Simulation summary

Compound & Symmetry & Functional & Sizes of spin moments (with spin-orbit coupling, Ce) [μB] & Sizes of spin moments (with spin-orbit coupling, Np) [μB] & Net spin moment (with spin-orbit coupling) [μB per formula unit] \\
\hline
Sr₃Ce₂NpN₆ & C2/m, #12 & r2SCAN meta-GGA & 0.45 & 1.74 & 2.86 \\